Crystal & Space group & Case & Theory & Remark & Result \\
\hline
trigonal BiLa3Se2 & P-3m1 & under 0.5 GPa pressure & r²SCAN & - & change in volume -0.763 % \\
trigonal Zn2Sr2O2SeS & P3m1 & zinc-site lithium, 1c site (2/3, 1/3, 0.26) & DD-RSH-CAM & further charges may be stable & transition level above valence band (0/-1) 0.78 eV; transition level below conduction band (0/-1) 3.22 eV \\
BaTiO3/K0.5Ag0.5TaO3 on BaTiO3(001) & - & - & a dielectric-dependent hybrid+SOC & - & hole barrier from the first layer into the second 0.0707 eV; theoretical first layer's gap 3.19 eV; theoretical second layer's gap 3.58 eV \\
cubic Pb2K2O3 & I213 & holes & HSE06+SOC & - & highest power factor over relaxation time (300 K) 2.2 ×10¹⁰ W/(m K² s); highest power factor over relaxation time (600 K) 5.8 ×10¹⁰ W/(m K² s); highest power factor over relaxation time (900 K) 10 ×10¹⁰ W/(m K² s) \\
Sr2Au3ZnGa4 & P-4m2 & - & AM05 & - & density of states within about 0.2 eV of the Fermi level 0.435 states/eV per atom \\
hexagonal GaAuBa & P-6m2 & - & r²SCAN & - & formation energy -0.7 eV per atom \\
MAX-phase Zr2InN(0001)/rhombohedral Ba2NF(10-14) junction & - & - & r2SCAN+rVV10 & - & shortest distance across 2.04 Å; interface dipole 3.46 eV \\
trigonal Mn2TlK3Cl9 & P-3m1 & - & r2SCAN+U+rVV10 & - & mean Bader charge (K) 0.90 e; mean Bader charge (Tl) 1.00 e; mean Bader charge (Mn) 1.47 e; mean Bader charge (Cl) -0.74 e \\
orthorhombic Au6Mg5Ge & Cmmm & - & r²SCAN & - & states at the Fermi level per eV per atom of its element (Au 5d) 0.058; states at the Fermi level per eV per atom of its element (Ge 4s) 0.083; states at the Fermi level per eV per atom of its element (Ge 4p) 0.50 \\
rhombohedral W7Ti & R-3m & - & r²SCAN & - & mean Bader basin volume (Ti) 9.6 Å³; mean Bader basin volume (W) 16.7 Å³ \\
triclinic V2NiTe2O10 & P-1 & (010) surface, Te-terminated, with O beneath & r2SCAN+U & - & theoretical gap at face 1.91 eV \\
cubic CeNa3F8 & Pm-3m & - & r²SCAN & - & magnetisation 0.072 T; spin polarisation at Fermi level -100 % \\